Calculated properties

tetragonal intermetallic Sc3Ru2Al(110) surface [P4/mmm], 4.6 Å thick film
functional: r2SCAN
electron work function: 4.03 eV

trigonal PtSbSe(11-20) surface [P3m1], 11.7 Å thick film
functional: HSE06
electron work function: 5.10 eV

hexagonal VGaO3 (vanadium gallium oxide) [P63/mmc], (10-10) surface, 10.9 Å thick film
functional: PBEsol
remark: doubtful: this method may have relaxed the cell to another structure than the given one
electron work function: 5.05 eV

monoclinic Hf2Zr2S5Te3 [Pm], 2D sheet, thickness of 2 layers
functional: r2SCAN+D3(BJ)
remark: doubtful
electron work function: 5.11 eV

LaPd2O4 [I41/a], (101) surface, ending in O over LaO
functional: r2SCAN
electron work function: 4.43 eV

orthorhombic Nb2MoGe6 (niobium molybdenum germanide) [C222], (001) surface, 6.7 Å thick film
functional: HSE06
electron work function: 4.15 eV

Zr2NiAs2 [P63/mmc], (0001) surface, ending in half a plane of As over Zr
functional: r2SCAN
electron work function: 4.70 eV

cubic intermetallic TiRuRhGa(100) surface [F-43m], top layer TiGa, then RuRh
functional: r2SCAN
electron work function: 3.87 eV

Heusler Cu2HfAl(211) surface
functional: r2SCAN
electron work function: 3.95 eV

cubic intermetallic HfCrRuAl(110) surface [F-43m], 6.6 Å thick film
functional: AM05
electron work function: 4.04 eV

tetragonal In4As3Te(001) surface [I-42m], top layer a half layer of In, then 2 As
functional: r2SCAN+rVV10
electron work function: 3.76 eV

hexagonal intermetallic ReBe2(10-11) surface [P63/mmc], top layer ReBe, then Be
functional: r2SCAN
electron work function: 5.02 eV